## MoAg in No. 51
PBE results
unit-cell volume: 66.06 Å³
number of atoms in the cell: 4

## Sn2GeSiO8 in No. 12
rigid-ion Morse (force field) results
volume of the unit cell: 248.6 Å³
number of formula units Z: 2

## Sr2RuGa in No. 160
PBEsol results
unit cell volume (hexagonal axes): 380.2 Å³
number of atoms in the cell: 12

## hcp Rh in P63/mmc
PET-MAD-S 1.6 (machine-learned potential) results
volume of the unit cell: 27.68 Å³
number of atoms in the cell: 2